crystal & symmetry & theory & net magnetic moment [μB per formula unit] \\
\hline
ThFe$_2$ & Fd-3m & DFT (r2SCAN) & 3.76 \\